| Formula | Symmetry | Theory | Formation energy [eV/atom] | measured |
|---|---|---|---|---|
| C5H4I2OS2 | C2/c | r²SCAN+D3(BJ)-ATM | -0.17 | - |
| NiInGaO4 | Imma | r²SCAN+U | -1.80 | - |
| Ba5Co4MnO14 | P21 | r²SCAN+U | -2.11 | - |
| CaCoTeO6 | Cc | r²SCAN+U | -1.71 | - |
| Li2Cr(CO3)(PO4) | P21 | r²SCAN+U | -2.29 | - |
| EuBiW2O9 | Pnma | r²SCANh | -2.35 | - |
| Hf2MnNi3 | P63/mmc | r²SCAN | -0.40 | - |
| GeSi39C40 | P3m1 | r²SCAN | -0.26 | - |
| zirconium disilicide (ZrSi2) | Cmcm | r²SCAN | -0.66 | formation enthalpy -159 kJ/mol (C49, 298 K) |
| C8H7Cl2NO | P21/c | r²SCAN+rVV10 | -0.21 | - |
| InTiF4 | Cmc21 | r²SCAN+U | -3.05 | - |
| Pt2In3 | P-3m1 | vdW-DF-cx | -0.47 | - |